| Crystal | Space group | System | Functional | Result |
|---|---|---|---|---|
| alpha-B | R-3m, no. 166 | neutral interstitial lithium, 48-atom cell, from the pure elements | GGA-PBEsol | formation energy 0.56 eV |
| TiMoN | P3m1 | - | r²SCAN | phonon-limited resistivity at 300 K 19.7 μΩ cm |
| CsCl-type HgCa | - | - | r²SCAN | volume 26.5 Å³/atom |
| HfAsH | P6_3/mmc, no. 194 | - | GGA-PBE | net magnetic moment 0.00 μB/atom |